Within r2SCAN, Zr5AlC2 (P-6m2) is found to have a conventional cell volume of 144.8 Å³ and a number of atoms in the cell of 8.
Within r2SCAN+rVV10, InTaSe2 (P-6m2) is found to have a conventional cell volume of 93.40 Å³ and a number of atoms in the cell of 4.
Sr2ZrTiO6 (I4/m) was studied in MACE-MPA-0 (machine-learned potential), where its conventional cell volume equals 266.3 Å³ and its number of formula units Z equals 2.
Within PBEsol, copper manganese tin selenide (Cu2MnSnSe4) (Amm2) is found to have a conventional cell volume (16 atoms) of 378.5 Å³ and a volume per atom of 23.66 Å³.